{"formula": "La3CuO", "sg": "Cmcm", "case": "(010) surface", "xc": "r²SCAN", "surface energy [J/m²]": 0.64}
{"formula": "Ba₂ZnIn", "sg": "Fm3̄m", "xc": "r²SCAN+D4", "formation energy [eV per atom]": -0.33}
{"formula": "manganocolumbite (manganese(II) niobate)", "case": "temp. 600 K", "xc": "r²SCAN+U", "median free path (heat carriers) [nm]": 12, "median speed (heat carriers) [km/s]": 3.0, "median lifetime (heat carriers) [ps]": 3.7}
{"formula": "NaMgAs", "sg": "F4̄3m", "xc": "M08-HX", "calculated smallest direct gap [eV]": 3.772}